GGA-PBEsol gives Cd₄SSeTe₂ in #160 (under biaxial strain of -0.5% in the (0001) plane) a lowest optical-branch frequency at the BZ center (negative for an imaginary mode) of 23.17 cm⁻¹.

PET-OMAD-S (machine-learned potential) gives intermetallic ZnAu₂Al in #8 a lowest optical-branch frequency at the BZ center (negative for an imaginary mode) of 76.05 cm⁻¹.